Calculated properties

We ran r²SCAN on Gd2Te4O11 [C2/c] and found that its elastic stiffness constant C46 is -12.1 GPa.

We ran r²SCAN on NiPdSi2 [P4mm, #99] and found that its bulk modulus B_0 is 171 GPa.